r2SCAN with independent particles and HSE06's gap gives alpha-Sr3(PO4)2 (space group R-3m) (gap: HSE06, wavelength: 589, thickness: 500) a polarization anisotropy of the absorption onset of 0.16 eV, an α at λ = 589 nm of 0.00 per μm, a photovoltaic efficiency limit for an absorber thickness of 500 nm of 0.0 %, an electronic contribution to the relative permittivity at the independent-particle level of 2.91 and a V_d of 73.9.

r2SCAN with independent particles and HSE06's gap predicts that orthorhombic Ba2SiO4 (space group Pnma) (gap: HSE06, wavelength: 589, thickness: 500) has a polarization anisotropy of the absorption onset of 0.24 eV, an α at λ = 589 nm of 0.00 per μm, a photovoltaic efficiency limit for an absorber thickness of 500 nm of 0.0 %, an electronic contribution to the relative permittivity at the independent-particle level of 3.22 and a V_d of 53.7.

r2SCAN with independent particles and HSE06's gap predicts that GdCr2SbO6 (space group #7) (gap: HSE06, wavelength: 589, thickness: 500) has a polarization anisotropy of the absorption onset of 0.07 eV, an α at λ = 589 nm of 0.00 per μm, a photovoltaic efficiency limit for an absorber thickness of 500 nm of 0.7 %, an electronic contribution to the relative permittivity at the independent-particle level of 5.44 and a V_d of 21.2.